DFT results

Within r2SCAN, intermetallic V6WRu5 [Cmmm, #65] is found to have a compression modulus of 256 GPa.
Within r2SCAN, YAgCuSi2 (yttrium silver copper silicide) [I-4m2, #119] is found to have a basal-plane resistivity due to electron-phonon scattering at 300 K of 10.60 μΩ·cm, a phonon-induced electrical resistivity in the c direction at 300 K of 11.85 μΩ·cm, a λ of 0.199 and an electron mean free path at 300 K of 19.23 nm.
Within r2SCAN, HfZr2Ni2Pt2As4 [Pm, #6] is found to have a Fermi-level density of states of 0.26 per eV per atom.
Within PBEsol, intermetallic La2YMg [Pmmm, #47] is found to have a lowest optical-branch frequency at the BZ center (negative for an imaginary mode) of 61.37 cm^-1.
CoRuO4 [I41md] was studied in r2SCAN+U, where its Co 3d contribution to N(E_F) in states per eV per Co atom equals 0.22, its Ru 4d contribution to N(E_F) in states per eV per Ru atom equals 1.17 and its O 2p contribution to N(E_F) in states per eV per O atom equals 0.24.
PtCrSe4 (platinum chromium selenide) [C2/m, #12] was studied in r2SCAN+rVV10, where its density equals 7.57 g/cm^3.
intermetallic Zr2PtAl3 [P63/mmc, #194] was studied in r2SCAN, where its total DOS at the Fermi energy calculated with SOC equals 0.56 per eV per atom and its cohesion energy calculated with SO coupling equals 5.41 eV atom⁻¹.
Within r2SCAN, Ba2Mg6PdGa [R-3m] is found to have an electric field gradient (EFG) V_zz at barium nuclei of -6.46 ×10²¹ V/m², an electric field gradient asymmetry η at the barium nucleus of 0.00, an abs(C_Q) for Ba of 36.8 MHz, a Ba NQR frequency ν_NQR (highest line) of 18.4 MHz, an electric field gradient (EFG) V_zz at magnesium nuclei of -2.25 ×10²¹ V/m² and an electric field gradient asymmetry η at the magnesium nucleus of 0.04.
Within r2SCAN, Ba2PtZn7 [P-4m2] is found to have a Ba 5d contribution to N(E_F) in states per eV per Ba atom of 0.95, a Pt 5d contribution to N(E_F) in states per eV per Pt atom of 0.22 and a Zn 3d contribution to N(E_F) in states per eV per Zn atom of 0.007.
intermetallic Pd2CuAu6 [C2/m, #12] was studied in r2SCAN, where its average imaginary part of the interband relative permittivity (800–2500 nm) equals 26.
Within r2SCAN, La2Pd3Al4Sn [P-4m2] is found to have a cell volume per atom of 20.6 A^3/atom.
Within r2SCAN, Ti4SnSe8 (titanium tin selenide) [R-3m, #166] is found to have a compression modulus of 38 GPa.
Within r2SCAN+rVV10 with HSE06 band edges, tetragonal KN3(100)/trigonal InSiTe3(0001) is found to have a valence band lineup (KN3 measured from InSiTe3) of -0.909 eV and a conduction band lineup (KN3 measured from InSiTe3) of 3.74 eV.
Within r2SCANh, Ag2BaNb2O7 (silver barium niobium oxide) [I4/mmm, #139] is found to have a calculated lowest direct bandgap of 2.612 eV.
a tetragonal Ti5Te4(110)/orthorhombic SrSn(010) junction was studied in r2SCAN+rVV10, where its W_sep equals 0.69 J m⁻², its d_min (film–substrate) equals 3.08 angstrom and its contact potential difference V_CPD equals 1.70 eV.
Mg6VH16 (magnesium vanadium hydride) [Fm-3m, #225] was studied in r2SCAN, where its plasma energy ħω_p equals 1.34 eV, its v_F,rms equals 3.55 ×10⁵ m/s and its resistivity–mean free path product (ρλ) equals 102 ×10⁻¹⁶ Ω m².
Within HSE06, CsK2LaCl6 [R3] is found to have a calculated direct band gap of 6.74 eV and a calculated electronic band gap E_g with SOC included of 6.55 eV.
Within r2SCAN, a (0 1 0) slab of Ba3Nb16O23 (barium niobium oxide) [Cmmm, #65] (BaO5-terminated, with 2 Nb beneath) is found to have an average surface stress (f_xx + f_yy)/2 (positive in tension) of 2.1 N/m.
TlUO3 (thallium uranium oxide) [Pm-3m, #221] was studied in r2SCAN+U shifted to the HSE06 gap, where its refractive index n (λ → ∞) equals 2.28, its ε_∞ equals 5.21, its 589 nm refractive index equals 2.35, its V_d equals 25, its absorption threshold for vertical transitions at α = 1 μm⁻¹ equals 4.69 eV and its calculated absorption onset energy minus bandgap equals 1.10 eV.
Within LDA, the point defect Sb_Sn in Rh4Zn2SnSi (rhodium zinc tin silicide) [P4/mmm, #123] (1 out of 4) is found to have a D(E) averaged from about 0.4 eV below to about 0.4 eV above E_F of 0.336 states/eV per atom.
Within PBEsol, intermetallic Nb5Ni [Cmmm, #65] (at 5 gigapascals) is found to have a lowest optical-branch frequency at the BZ center (negative for an imaginary mode) of 107.5 cm^-1.
Within LDA, Cd4ZnSTe4 [R3m] (remark: doubtful: the gap is so narrow that the bands may be inverted) is found to have a harmonic mean of the directional hole effective masses of 0.125 m0.
intermetallic PtCuAg2 [R3m, #160] was studied in r2SCAN, where its total DOS at the Fermi energy calculated with SOC equals 0.34 per eV per atom.
RbInUBr6 (rubidium indium uranium bromide) [P-31c, #163] was studied in r2SCAN+U, where its Bader partial charge averaged over Rb sites equals 0.88 e, its Bader partial charge averaged over In sites equals 0.77 e, its Bader partial charge averaged over U sites equals 2.26 e and its Bader partial charge averaged over Br sites equals -0.65 e.